First-principles data

With GGA-PBEsol, we obtain for GeO<sub>4</sub>Si (space group C222<sub>1</sub>) a conventional cell volume of 351.3 Å³, a number of formula units Z of 4 and a volume per atom of 14.64 Å³.
With PET-MAD-S 1.6+D3(BJ) (machine-learned potential), we obtain for As<sub>2</sub>In<sub>4</sub>PSb (space group Cm) a conventional cell volume of 460.4 Å³ and a number of formula units Z of 2.